First-principles data

Ag3S8SnY3 in R-3m by HSE06 + SOC -> Sa (undoped, 600 K) -350 uV/K, Sa (undoped, 900 K) -249 uV/K, undoped c-axis Seebeck coefficient at 600 K 815 uV/K, undoped c-axis Seebeck coefficient at 900 K 655 uV/K
TlDySe2 in R-3m by DFT-HSE06 -> Seebeck coefficient α at 900 K without doping 364 uV/K
GaAl2As3 in Cc by r2SCAN + SOC -> intrinsic S(900 K) along the σ_max axis -252 uV/K, Seebeck coefficient S of the undoped material at 900 K along the axis of second-highest conductivity -194 uV/K, zero-doping Seebeck coefficient at 900 K in the third most conductive principal direction -161 uV/K
AgSe4Sn2Y in P2/m by r2SCAN + SOC (remark: The undoped crystal's own electrons and holes change the coefficient by 10 μV/K or more up to 10¹⁸ per cm³ at 600 K and up to 10¹⁹ at 900 K, and the second set's often at heavier doping and lower temperature too. Those values hang on the gap, and on giving electrons and holes the same relaxation time. r2SCAN usually makes a gap too narrow. HSE06 gives these bands a gap of 0.90 eV) -> Seebeck coefficient α at 600 K without doping 111 uV/K, Seebeck coefficient α at 900 K without doping 92 uV/K
hexagonal gallium(II) telluride by HSE06 + SOC -> Sa (undoped, 600 K) -407 uV/K, Sa (undoped, 900 K) -315 uV/K, undoped c-axis Seebeck coefficient at 600 K 284 uV/K
Li2BaSi in Pmmn by HSE06 + SOC -> undoped c-axis Seebeck coefficient at 300 K -116 uV/K, undoped c-axis Seebeck coefficient at 600 K -147 uV/K, undoped c-axis Seebeck coefficient at 900 K -159 uV/K
Rb2C6O4Br2·2H2O in P21/c by r2SCAN + SOC (remark: The undoped crystal's own electrons and holes change the coefficient by 10 μV/K or more up to 10¹⁸ per cm³ at 900 K, and the second set's often at heavier doping and lower temperature too. Those values hang on the gap, and on giving electrons and holes the same relaxation time. r2SCAN usually makes a gap too narrow. HSE06 gives these bands a gap of 2.29 eV) -> Seebeck coefficient α at 900 K without doping 382 uV/K
CaSSeSn in Pmm2 by r2SCAN + SOC (remark: The undoped crystal's own electrons and holes change the coefficient by 10 μV/K or more up to 10¹⁸ per cm³ at 300 K, up to 10¹⁹ at 600 K and up to 10¹⁹ at 900 K, and the second set's often at heavier doping and lower temperature too. Those values hang on the gap, and on giving electrons and holes the same relaxation time. r2SCAN usually makes a gap too narrow. HSE06 gives these bands a gap of 0.13 eV) -> Seebeck coefficient α at 300 K without doping 19 uV/K, Seebeck coefficient α at 600 K without doping 38 uV/K, Seebeck coefficient α at 900 K without doping 36 uV/K
LiNbO3-type O3PbZn by HSE06 + SOC -> Sa (undoped, 900 K) -564 uV/K, undoped c-axis Seebeck coefficient at 900 K -576 uV/K
D022 Ga3Ta by HSE06 + SOC -> Seebeck coefficient α at 300 K without doping -10 uV/K, Seebeck coefficient α at 600 K without doping -14 uV/K, Seebeck coefficient α at 900 K without doping -17 uV/K
Au2P3 in C2/m by r2SCAN + SOC (remark: The undoped crystal's own electrons and holes change the coefficient by 10 μV/K or more up to 10²⁰ per cm³ at 300 K, up to 10²⁰ at 600 K and up to 10²⁰ at 900 K, and the second set's often at heavier doping and lower temperature too. Those values hang on the overlap, and on giving electrons and holes the same relaxation time. r2SCAN can close a real gap. HSE06 gives these bands no gap) -> intrinsic S(300 K) along the σ_max axis 4 uV/K, intrinsic S(600 K) along the σ_max axis 8 uV/K, intrinsic S(900 K) along the σ_max axis 11 uV/K, Seebeck coefficient S of the undoped material at 300 K along the axis of second-highest conductivity 26 uV/K, Seebeck coefficient S of the undoped material at 600 K along the axis of second-highest conductivity 44 uV/K, Seebeck coefficient S of the undoped material at 900 K along the axis of second-highest conductivity 42 uV/K
Bi2LaLi3 in P-3m1 by r2SCAN + SOC (remark: The undoped crystal's own electrons and holes change the coefficient by 10 μV/K or more up to 10¹⁹ per cm³ at 300 K, up to 10²⁰ at 600 K and up to 10²⁰ at 900 K, and the second set's often at heavier doping and lower temperature too. Those values, of which some even have their sign reversed, hang on the overlap, and on giving electrons and holes the same relaxation time. r2SCAN can close a real gap. HSE06 gives these bands no gap) -> Sa (undoped, 300 K) -73 uV/K, Sa (undoped, 600 K) -53 uV/K, Sa (undoped, 900 K) -44 uV/K, undoped c-axis Seebeck coefficient at 300 K 35 uV/K, undoped c-axis Seebeck coefficient at 600 K 55 uV/K, undoped c-axis Seebeck coefficient at 900 K 78 uV/K
Cu2Se3Si in Cc by r2SCAN + SOC (remark: The undoped crystal's own electrons and holes change the coefficient by 10 μV/K or more up to 10¹⁸ per cm³ at 600 K and up to 10¹⁹ at 900 K, and the second set's often at heavier doping and lower temperature too. Those values, of which some even have their sign reversed, hang on the gap, and on giving electrons and holes the same relaxation time. r2SCAN usually makes a gap too narrow. HSE06 gives these bands a gap of 1.37 eV) -> Seebeck coefficient α at 600 K without doping -350 uV/K, Seebeck coefficient α at 900 K without doping -227 uV/K
osmium disilicide (OsSi2) in C2/m by HSE06 + SOC -> intrinsic S(300 K) along the σ_max axis 328 uV/K, intrinsic S(600 K) along the σ_max axis 223 uV/K, intrinsic S(900 K) along the σ_max axis 186 uV/K, Seebeck coefficient S of the undoped material at 300 K along the axis of second-highest conductivity -222 uV/K, Seebeck coefficient S of the undoped material at 600 K along the axis of second-highest conductivity -136 uV/K, Seebeck coefficient S of the undoped material at 900 K along the axis of second-highest conductivity -114 uV/K
SrCaP2 in P-62m by HSE06 + SOC -> Seebeck coefficient α at 600 K without doping -212 uV/K, Seebeck coefficient α at 900 K without doping -154 uV/K
alpha-molybdenum digermanide by r2SCAN + SOC (remark: The undoped crystal's own electrons and holes change the coefficient by 10 μV/K or more up to 10²¹ per cm³ at 300 K, up to 10²¹ at 600 K and up to 10²¹ at 900 K, and the second set's often at heavier doping and lower temperature too. Those values, of which some even have their sign reversed, hang on the overlap, and on giving electrons and holes the same relaxation time) -> Seebeck coefficient α at 300 K without doping 3 uV/K, Seebeck coefficient α at 600 K without doping 1 uV/K